Calculated properties

According to DFT (PBE), ordered In0.5Ga0.5AlSe3 (Cm, #8) (+1.2% biaxial strain in the (001) plane) (remark: doubtful) has an orientationally averaged effective hole mass (harmonic average) of 0.742 m_0.
At the r²SCAN+D3(BJ) level, zincblende ZnS (F-43m, #216) (+1.6% biaxial strain in the (001) plane) shows an orientationally averaged effective hole mass (harmonic average) of 0.397 m_0, a strain-induced change in total energy of 2.669 meV/atom and an average of the two in-plane principal stresses (tension taken as positive) of 1.439 GPa. In experiments on unstrained ZnS (zincblende, F-43m), the hole mass is 0.59 m_e (300 K).
At the DFT (PBE) level, 3C-GaP (-0.5% biaxial strain in the (001) plane) shows an orientationally averaged effective hole mass (harmonic average) of 0.215 m_0. When unstrained GaP (zincblende, F-43m) is measured, the hole mass is 0.5 m_e (300 K).
According to GLLB-SC, Al2 N3 Sc1 (P3m1, #156) (+2% uniaxial strain along [0001]) has an orientationally averaged effective hole mass (harmonic average) of 1.024 m_0.
At the DFT (r2SCAN) level, loellingite FeAs2 (-1.5% uniaxial strain along [100]) (remark: doubtful) shows an orientationally averaged effective hole mass (harmonic average) of 1.713 m_0.
According to rSCAN, N2 Sc1 Y1 (P3m1, #156) (on the lattice of YAlN2) (remark: doubtful) has an orientationally averaged effective hole mass (harmonic average) of 1.911 m_0.
At the DFT (PBEsol) level, ordered Sc0.4In0.4Al0.2N (R3m, #160) (+0.8% biaxial strain in the (0001) plane) shows an orientationally averaged effective hole mass (harmonic average) of 0.613 m_0, a strain-induced change in total energy of 1.912 meV/atom and an average of the two in-plane principal stresses (tension taken as positive) of 3.628 GPa.
At the DFT (r2SCAN) level, Cs1 Cu1 S2 (Cmcm, #63) shows an orientationally averaged effective hole mass (harmonic average) of 2.369 m_0.
At the WC level, zinc-blende GaSb (F-43m) (at 3 GPa) shows an orientationally averaged effective hole mass (harmonic average) of 0.049 m_0. In experiments on GaSb (F-43m) at ambient pressure, the hole mass is 0.06 m_e (smallest effective mass).
According to DFT (r2SCAN), ordered In0.5Ga0.5S (I222, #23) has an orientationally averaged effective hole mass (harmonic average) of 0.533 m_0.
According to WC, O6 Pb1 Sr1 Ti2 (P4mm, #99) has an orientationally averaged effective hole mass (harmonic average) of 1.496 m_0.
According to DFT (PBE), SnSiO4 (Cc) (remark: doubtful) has an orientationally averaged effective hole mass (harmonic average) of 5.745 m_0.
According to PBE+SOC, Ge1 Hf1 Ni1 (F-43m, #216) has an orientationally averaged effective hole mass (harmonic average) of 0.544 m_0.
According to DFT (PBE), zincblende GaAs (-4.5% biaxial strain in the (111) plane) (remark: doubtful: the gap is so narrow that the bands may be inverted) has an orientationally averaged effective hole mass (harmonic average) of 0.063 m_0. When unstrained GaAs (F-43m) is measured, the hole mass is 0.5 m_e (averaged).
At the DFT (PBEsol) level, YScTaNbO8 (P2) shows an orientationally averaged effective hole mass (harmonic average) of 2.157 m_0, a Hill-averaged shear modulus GH of 37.88 GPa, an isotropic Young's modulus in the Voigt–Reuss–Hill (VRH) scheme of 102.2 GPa, a maximum zone-centre vibrational frequency of the computational cell of 808.1 cm⁻¹, a polycrystalline Poisson's ratio ν (Hill average) of 0.348 and a longitudinal sound speed in the polycrystalline material of 5.129 km/s.
According to DFT (r2SCAN), GaAlP2 (P-4m2) (+2.4% biaxial strain in the (110) plane) has an orientationally averaged effective hole mass (harmonic average) of 0.279 m_0, a strain-induced change in total energy of 9.961 meV/atom and an average of the two in-plane principal stresses (tension taken as positive) of 3.276 GPa.